{"compound": "CrCuMn2O4F4", "space_group": "Immm", "method": "HSE06 hybrid DFT", "remark": "doubtful: it includes the strain energy of another functional's geometry", "mixing energy relative to CuMnO2F2 and CrMnO2F2 in the Cmmm structure [meV atom⁻¹]": 16.20}